Computed values

formula  space group  system  method  remark  result
tetragonal MgRhPt₆  P4/mmm  -  DFT (r2SCAN)  metallic, and in good metals electrons carry most of the heat  Pugh's ductility index (B/G) 2.65; speed of longitudinal sound waves 4.40 km s⁻¹; shear wave velocity 2.20 km s⁻¹; average sound velocity 2.47 km s⁻¹; θ_D 298 K; amorphous limit of the lattice thermal conductivity 0.80 W/(m K)
trigonal BiGaTeO₆  P312  antisite gallium on the tellurium sublattice  r²SCAN with HSE06 band edges  -  emission FWHM at 300 K for electron capture in charge state -2 0.67 eV